{"compound": "monoclinic K₂GeO₂S", "space_group": "C2/m", "method": "DFT (r2SCAN)", "electron mass (at 15° from the normal to the bc plane) [m_e]": 0.36, "electron mass (across that direction) [m_e]": 0.54}
{"compound": "RbKTeO3", "space_group": "P-3", "method": "DFT (r2SCAN)", "electron mass (in the ab plane) [m_e]": 1.1, "electron mass (along c) [m_e]": 2.1}
{"compound": "rhombohedral BiLa₃Na₄S₈", "space_group": "R3̄m", "method": "r2SCAN+rVV10", "electron mass (in the ab plane) [m_e]": 0.58, "electron mass (along c) [m_e]": 1.0}
{"compound": "rhombohedral YKTe₂", "space_group": "R3̄m", "method": "r2SCAN+rVV10", "electron mass (in the ab plane) [m_e]": 0.43, "electron mass (along c) [m_e]": 0.75}
{"compound": "Co2P5O16", "space_group": "P2/c", "method": "r2SCAN+U", "electron mass (along b) [m_e]": 12, "electron mass (at 2° from a) [m_e]": 16}
{"compound": "monoclinic CrAuSe₄", "space_group": "P2/m", "method": "DFT (r2SCAN)", "electron mass (along [10−1]) [m_e]": 0.35, "electron mass (along b) [m_e]": 0.40, "electron mass (at 19° from [101]) [m_e]": 10}
{"compound": "monoclinic AlBa₂LiO₄", "space_group": "P2₁/m", "method": "DFT (r2SCAN)", "electron mass (at 4° from c) [m_e]": 0.56, "electron mass (at 4° from the normal to the bc plane) [m_e]": 0.97, "electron mass (along b) [m_e]": 2.8}
{"compound": "orthorhombic CrAg₅Br₈", "space_group": "Cmmm", "method": "r2SCAN+U+rVV10", "electron mass (along a) [m_e]": 3.3, "electron mass (along c) [m_e]": 4.4, "electron mass (along b) [m_e]": 11}
{"compound": "K2BaSn2S4", "space_group": "C2/m", "method": "r2SCAN+rVV10", "electron mass (along b) [m_e]": 0.19, "electron mass (at 4° from the normal to the ab plane) [m_e]": 0.59, "electron mass (at 4° from a) [m_e]": 2.6}
{"compound": "tetragonal NpFr₂S₄", "space_group": "I4/mmm", "method": "r2SCAN+rVV10", "electron mass (in the ab plane) [m_e]": 2.9}
{"compound": "K2ZnO2", "space_group": "Ibam", "method": "DFT (r2SCAN)", "electron mass (along c) [m_e]": 0.36, "electron mass (along a) [m_e]": 0.39, "electron mass (along b) [m_e]": 0.45}
{"compound": "tetragonal Pu₃YK₄O₁₂", "space_group": "I4/mmm", "method": "DFT (r2SCAN)", "electron mass (in the ab plane) [m_e]": 4.2, "electron mass (along c) [m_e]": 37}
{"compound": "triclinic C₁₆H₁₈NPS₂", "space_group": "P1̄", "method": "r2SCAN+rVV10", "electron mass (normal to the ab plane) [m_e]": 7.5, "electron mass (at 12° from a) [m_e]": 12, "electron mass (at 13° from the normal to the ac plane) [m_e]": 30}
{"compound": "triclinic Ti₄Ca₄GeSi₃O₂₀", "space_group": "P1", "method": "DFT (r2SCAN)", "electron mass (at 4° from b) [m_e]": 0.80, "electron mass (at 4° from the normal to the bc plane) [m_e]": 6.8, "electron mass (at 2° from c) [m_e]": 8.8}
{"compound": "monoclinic C₉H₇AgBF₄N₇", "space_group": "P2₁/m", "method": "r2SCAN+rVV10", "electron mass (at 7° from a) [m_e]": 2.3, "electron mass (at 7° from the normal to the ab plane) [m_e]": 4.7, "electron mass (along b) [m_e]": 23}
{"compound": "triclinic (C₄H₁₀O₂N)Cl·H₂O", "space_group": "P1", "method": "r2SCAN+rVV10", "electron mass (at 10° from [101]) [m_e]": 5.3, "electron mass (at 23° from [10−1]) [m_e]": 16, "electron mass (at 16° from the normal to the ac plane) [m_e]": 24}
{"compound": "MgCdSnO4", "space_group": "Imma", "method": "DFT (r2SCAN)", "electron mass (along c) [m_e]": 0.26, "electron mass (along b) [m_e]": 0.27, "electron mass (along a) [m_e]": 0.28}
{"compound": "FeCrF5", "space_group": "P-1", "method": "r2SCAN+U", "electron mass (along [101]) [m_e]": 0.62, "electron mass (at 11° from [110]) [m_e]": 4.4, "electron mass (at 10° from [1−1−1]) [m_e]": 6.1}
{"compound": "3R-CuLaO₂", "method": "DFT (r2SCAN)", "electron mass (in the ab plane) [m_e]": 0.68, "electron mass (along c) [m_e]": 1.2}
{"compound": "rhombohedral Y₆PoO₁₂", "space_group": "R3̄", "method": "DFT (r2SCAN)", "electron mass (in the ab plane) [m_e]": 1.2, "electron mass (along c) [m_e]": 2.1}
{"compound": "monoclinic TcAgO₄Br", "space_group": "C2/m", "method": "DFT (r2SCAN)", "electron mass (along c) [m_e]": 1.3, "electron mass (along b) [m_e]": 2.0, "electron mass (normal to the bc plane) [m_e]": 27}
{"compound": "rhombohedral PuCd₂NaO₆", "space_group": "R3", "method": "DFT (r2SCAN)", "electron mass (in the ab plane) [m_e]": 3.1}
{"compound": "monoclinic LiRbSi₂O₅", "space_group": "P2₁", "method": "DFT (r2SCAN)", "electron mass (at 2° from c) [m_e]": 0.47, "electron mass (along b) [m_e]": 0.49, "electron mass (at 2° from the normal to the bc plane) [m_e]": 0.51}
{"compound": "tetragonal HfK₂Br₅Cl", "space_group": "I4mm", "method": "r2SCAN+rVV10", "electron mass (in the ab plane) [m_e]": 0.99, "electron mass (along c) [m_e]": 21}